Within DFT-r2SCAN, BiSc₃B₄O₁₂ (R32) is found to have a powder SHG coefficient of 3.38 pm/V, a maximum second-order NLO coefficient d for co-polarized fundamental and SH waves of 4.90 pm/V and a Miller δ of 0.149 pm/V.